First-principles data

Within r²SCAN, Sn2CuSeS3 (space group R-3m, No. 166) is found to have a CIE L* of 61, a colour parameter a* of -1, a yellowness (b*) of 1 and a chroma C* of 1.

In2Mg (space group I4/mmm, No. 139) (+4.5% axial strain in the [110] direction) was studied in PBEsol, where its atomic volume equals 23.7 Å3/atom.

Ni12Fe3Nb (space group P4/mmm, No. 123) was studied in r²SCAN (remark: the magnetic order is undecided), where its maximum local magnetic moment equals 3.26 μB, its magnetic polarization J equals 0.00 T, its magnitude of the spin polarisation P at the Fermi energy equals 0.00 % and its E(lowest non-FM order) − E(FM) equals -1 meV per magnetic atom.

Within r²SCAN, Mg16Al13 (space group R3m) is found to have an aluminum 3p occupation number per atom of 2.9 and an Al 3p-band center vs. EF (occupied states) of -3.32 eV.